CdInPSe (space group Pmn21, orthorhombic) by r2SCAN+rVV10 => cell volume V (Z = 2) 214.8 Å³, volume per atom 26.85 Å³
V-W compound V3W2 (space group I4/mmm, tetragonal) by PET-OMat-S (machine-learned potential) => cell volume V (10 atoms) 144.5 Å³, volume per atom 14.45 Å³
BiC2CuO6 (space group P-1, triclinic) by r2SCAN+rVV10 => cell volume V (Z = 2) 261.2 Å³, volume per atom 13.06 Å³
NbOsB (niobium osmium boride) (space group Pbam, orthorhombic) by r2SCAN => cell volume V 442.1 Å³, number of formula units Z 12
C12H10CuN12 (space group P-1, triclinic) by r2SCAN+D3(BJ) => cell volume V (35 atoms) 362.3 Å³, volume per atom 10.35 Å³
L12 InPt3 (space group Pm-3m, cubic) by LDA => cell volume V (Z = 1) 62.71 Å³, volume per atom 15.68 Å³
HgTi5S8 (space group C2/m) by r2SCAN+rVV10 => cell volume V 522.8 Å³, number of atoms in the cell 28, volume per atom 18.67 Å³
Bi2In2S3Te3 (space group Pm, monoclinic) by r2SCAN+D3(BJ) => cell volume V 289.2 Å³, number of formula units Z 1, volume per atom 28.92 Å³
Ga2Al5As7 (gallium aluminum arsenide) (space group R3m, rhombohedral) by PBEsol => cell volume V (hexagonal axes) 960.1 Å³, number of formula units Z 3
Sr-Mg-Pd compound SrMg2Pd2 (space group I4/mmm, tetragonal) by r2SCAN => cell volume V (Z = 2) 231.6 Å³
C15 Ir2Sc by PBE => cell volume V 406.2 Å³, number of atoms in the cell 24
La2Pt2I (lanthanum platinum iodide) (space group P63/mmc, hexagonal) by r2SCAN+rVV10 => cell volume V (Z = 2) 295.6 Å³, volume per atom 29.56 Å³
kesterite Cu2S4SnZn by PET-OMAD-S (machine-learned potential) => cell volume V 310.4 Å³, number of atoms in the cell 16, volume per atom 19.40 Å³
ZrPtGe (zirconium platinum germanide) (space group Pnma, orthorhombic) by PBEsol => cell volume V 201.5 Å³, number of atoms in the cell 12
BaMg2P2 (barium magnesium phosphide) (space group P-3m1, trigonal) by PET-OMAD-S (machine-learned potential) => cell volume V (Z = 1) 122.8 Å³, volume per atom 24.55 Å³
NaCdIrH6 (sodium cadmium iridium hydride) (space group F-43m, cubic) by r2SCAN => cell volume V 335.5 Å³, number of atoms in the cell 36
Ni2FeS4 (nickel iron sulfide) (space group Fd-3m, cubic) by r2SCAN => cell volume V 895.4 Å³, number of atoms in the cell 56
InN2SiTi4 (space group P-6m2, hexagonal) by HSE12s+SOC => cell volume V 104.3 Å³, number of atoms in the cell 8
MgCd2ZnO4 (magnesium cadmium zinc oxide) (space group Cm, monoclinic) by PBEsol+D3(BJ) => cell volume V 217.5 Å³, number of formula units Z 2
Ba-Ag-Sn compound BaAgSn (space group P4/nmm, tetragonal) by PBEsol => cell volume V (6 atoms) 181.9 Å³
Mo-Os compound MoOs3 (space group Pmmn, orthorhombic) by r2SCAN => cell volume V (8 atoms) 115.0 Å³
Cu-Ag-In compound Cu3AgIn5 (space group I-4m2, tetragonal) by PBEsol => cell volume V (18 atoms) 356.0 Å³
AgGaS2 (space group Pmn21) by r2SCAN => cell volume V (Z = 2) 174.3 Å³
Au4FP2Y (space group P1, triclinic) by r2SCAN+rVV10 => cell volume V (80 atoms) 1450 Å³